At the DFT (r2SCAN) level, monoclinic FrRb2HgF6 (P21/c, #14) shows a total spin moment per formula unit of 0.00 μB.
At the PBE+U level, Rb2In2V2O7 (P-31m) (remark: another spin order may be lower) shows a magnetic moment of 4.00 μB per formula unit.